1. Zr₂MoGa₂ (space group #127): r²SCAN E_above_hull 73 meV/atom, energy of cohesion 5.04 eV atom⁻¹, N(EF) 0.57 per eV per atom, band value of the electronic specific heat coefficient 6.70 mJ/(mol K²), mass per unit volume 7.67 g/cm3
2. SrRuF6 (space group P-1): r²SCAN vibrational entropy S_vib at T = 50 K 20.0 J/(mol K), vibrational entropy S_vib at T = 100 K 64.8 J/(mol K), vibrational entropy S_vib at T = 200 K 145.6 J/(mol K), vibrational entropy S_vib at T = 298 K 208.0 J/(mol K), vibrational entropy S_vib at T = 600 K 333.6 J/(mol K), vibrational entropy S_vib at T = 1000 K 432.0 J/(mol K)